Within r²SCAN+rVV10, bcc Nb (110)/cubic ZrRu (110) is found to have an interfacial work of separation of 5.02 J m-2, a minimum interfacial distance of 2.79 angstrom and a ΔΦ (Nb relative to ZrRu) of 0.428 eV. tetragonal RbN₃ (101)/zircon-type ZrSiO₄ (110) was studied in r²SCAN+rVV10, where its interfacial work of separation equals 0.77 J m-2, its minimum interfacial distance equals 2.34 angstrom and its interface dipole (ID) equals -1.49 eV. Within r²SCAN+rVV10, cubic GaSb (111)A/rhombohedral Bi₂Te₂Se (0001) is found to have an interfacial work of separation of 0.42 J m-2 and a minimum interfacial distance of 2.95 angstrom. tetragonal BaWO₄ (001)/orthorhombic In₄Se₃ (010) was studied in r²SCAN+rVV10, where its interfacial work of separation equals 0.258 J m-2, its minimum interfacial distance equals 2.55 angstrom and its interface dipole (ID) equals -0.288 eV. orthorhombic LaGaO₃ (100)/trigonal Si₃N₄ (101̄0) was studied in r²SCAN+rVV10, where its interfacial work of separation equals 3.67 J m-2, its minimum interfacial distance equals 1.65 angstrom and its interface dipole (ID) equals -3.05 eV. Within r²SCAN+rVV10, hexagonal Zr (0001)/cubic CdS (111)A, fit 2 (remark: this method failed a lab check: work of separation) is found to have an interfacial work of separation of 2.63 J m-2. Fdd2 Au2O3(110) on P4/nmm LaCuOS(001) was studied in r²SCAN+rVV10, where its interfacial work of separation equals 2.91 J m-2, its minimum interfacial distance equals 1.81 angstrom and its interface dipole (ID) equals 2.44 eV. Within r²SCAN+rVV10, P42/mnm SnO2(100) on Fm-3m TbN(100) is found to have an interfacial work of separation of 0.99 J m-2, a minimum interfacial distance of 2.41 angstrom and an interface dipole (ID) of 2.23 eV. Within r²SCAN+rVV10, cubic PbTiO₃ (110)/tetragonal CuInS₂ (110) is found to have an interfacial work of separation of 1.22 J m-2, a minimum interfacial distance of 2.20 angstrom and an interface dipole (ID) of -1.17 eV. orthorhombic GeSe (100)/tetragonal SnO₂ (101) was studied in r²SCAN+rVV10, where its interfacial work of separation equals 0.72 J m-2, its minimum interfacial distance equals 1.95 angstrom and its interface dipole (ID) equals -0.94 eV. Within r²SCAN+rVV10, Fddd TiGe2(010) on Fm-3m SrS(100) (remark: this method failed a lab check: work of separation) is found to have an interfacial work of separation of 0.66 J m-2. Within r²SCAN+rVV10, orthorhombic PtSi (011)/orthorhombic Pd₂B (101) is found to have an interfacial work of separation of 2.41 J m-2, a minimum interfacial distance of 2.05 angstrom and a ΔΦ (PtSi relative to Pd₂B) of -0.18 eV. I4/mcm Hf2Si(211) on Cmcm YGe3(001) was studied in r²SCAN+rVV10, where its interfacial work of separation equals 2.72 J m-2, its minimum interfacial distance equals 2.35 angstrom and its ΔΦ (Hf₂Si relative to YGe₃) equals 0.12 eV. hexagonal Ta₂AlC (0001)/tetragonal CuGaSe₂ (110) was studied in r²SCAN+rVV10 (remark: this method failed a lab check: work of separation), where its interfacial work of separation equals 2.69 J m-2. Al (111) on ReB₂ (101̄0) (rhenium diboride structure) was studied in r²SCAN+rVV10, where its interfacial work of separation equals 3.35 J m-2, its work of adhesion (limited to the metal's work of cohesion) equals 2.06 J m-2, its contact angle equals 0 degrees and its film–substrate separation equals 1.93 angstrom. P-4m2 AlInP2(100) [zincblende (110)] on R-3c AlF3(10-14) was studied in r²SCAN+rVV10, where its interfacial work of separation equals 1.05 J m-2, its minimum interfacial distance equals 1.80 angstrom and its interface dipole (ID) equals -1.49 eV. Within r²SCAN+rVV10, tetragonal Sn (100)/cubic ScPt (110) is found to have an interfacial work of separation of 1.81 J m-2, a minimum interfacial distance of 2.69 angstrom and a ΔΦ (Sn relative to ScPt) of 0.47 eV. Within r²SCAN+rVV10, Ibam SiSe2(010) on P4/ncc Sr3SiO5(101) is found to have an interfacial work of separation of 0.36 J m-2, a minimum interfacial distance of 2.25 angstrom and an interface dipole (ID) of 0.44 eV. Fd-3m SrPd2(100) on I4/mcm Cr5B3(001) was studied in r²SCAN+rVV10, where its interfacial work of separation equals 3.21 J m-2, its minimum interfacial distance equals 2.44 angstrom and its ΔΦ (SrPd₂ relative to Cr₅B₃) equals -0.568 eV. Within r²SCAN+rVV10, monoclinic MgV₂O₆ (001)/cubic CdS (110) is found to have an interfacial work of separation of 0.27 J m-2, a minimum interfacial distance of 2.42 angstrom and an interface dipole (ID) of 0.09 eV. pyrite CoS₂ (100)/orthorhombic Cs₂S₃ (010) was studied in r²SCAN+rVV10 (remark: this method failed a lab check: work of separation), where its interfacial work of separation equals 0.40 J m-2. Within r²SCAN+rVV10, fcc Au (100)/tetragonal AgAuF₄ (101) (remark: this method failed a lab check: work of separation) is found to have an interfacial work of separation of 1.17 J m-2. Pd (111) on Ti-terminated TiB₂ (0001) (aluminium diboride structure) was studied in r²SCAN+rVV10 (remark: this method failed its lab check), where its interfacial work of separation equals 5.78 J m-2, its work of adhesion (limited to the metal's work of cohesion) equals 3.78 J m-2 and its contact angle equals 0 degrees. Within r²SCAN+rVV10, cubic GaN (110)/cubic PbS (100) is found to have an interfacial work of separation of 0.87 J m-2, a minimum interfacial distance of 2.30 angstrom and an interface dipole (ID) of 0.89 eV. Cmcm YGe(001) on P63/mmc Mg(0001) was studied in r²SCAN+rVV10, where its interfacial work of separation equals 1.36 J m-2, its minimum interfacial distance equals 2.70 angstrom and its ΔΦ (YGe relative to Mg) equals -0.643 eV. tetragonal ZnGeP₂ (101)/cubic Li₂S (110) was studied in r²SCAN+rVV10, where its interfacial work of separation equals 0.65 J m-2, its minimum interfacial distance equals 2.30 angstrom and its interface dipole (ID) equals 0.79 eV. Within r²SCAN+rVV10, Fm-3m Al(100) on Pnma IrSi(011) is found to have an interfacial work of separation of 2.70 J m-2, a minimum interfacial distance of 2.40 angstrom and a ΔΦ (Al relative to IrSi) of -0.605 eV. Within r²SCAN+rVV10, Re(0001) on BaO-ended BaZrO3(001) (cubic perovskite structure) (remark: the interface didn't stay intact; this method failed a lab check: a work of adhesion's change between two substrates) is found to have an interfacial work of separation of 0.93 J m-2, a work of adhesion (limited to the metal's work of cohesion) of 0.93 J m-2 and a contact angle of 135 degrees. Within r²SCAN+rVV10, tetragonal Hf₃Si₂ (100)/fcc Al (111) is found to have an interfacial work of separation of 3.03 J m-2, a minimum interfacial distance of 2.42 angstrom and a ΔΦ (Hf₃Si₂ relative to Al) of -0.667 eV. Within r²SCAN+rVV10, Fm-3m Al(110) on Cmc21 Ca3Ti2O7(100), fit 3 (remark: this method failed a lab check: work of separation) is found to have an interfacial work of separation of 1.58 J m-2. Within r²SCAN+rVV10, rock-salt NaI (110)/orthorhombic RuSb₂ (110) is found to have an interfacial work of separation of 0.332 J m-2, a minimum interfacial distance of 3.05 angstrom and an interface dipole (ID) of -0.224 eV. Within r²SCAN+rVV10, CrB-type TaB (111)/monoclinic Y₂MoO₆ (100) (remark: this method failed a lab check: work of separation) is found to have an interfacial work of separation of 1.58 J m-2.